According to PBEsol on HSE06 bands + SOC, pseudocubic Si3P4 [P-43m] ((110) biaxial strain, ε = +0.75%) has a μ_e at room temperature (⊥ strained plane) of 218.2 cm² V⁻¹ s⁻¹, a directionally averaged hole mobility at room temperature of 233.4 cm² V⁻¹ s⁻¹, a mean in-plane hole mobility at room temperature (plane of strain) of 139.7 cm² V⁻¹ s⁻¹ and an out-of-plane hole mobility at room temperature (normal to the strain plane) of 421.0 cm² V⁻¹ s⁻¹.